DFT results

r²SCAN+U run on Co2F8Ge (No. 2) finished: elastic constant (C11) = 142 GPa, elastic constant (C12) = 47.3 GPa, elastic constant (C13) = 45.4 GPa, elastic constant (C22) = 118 GPa, elastic constant (C23) = 81.3 GPa, elastic constant (C33) = 140 GPa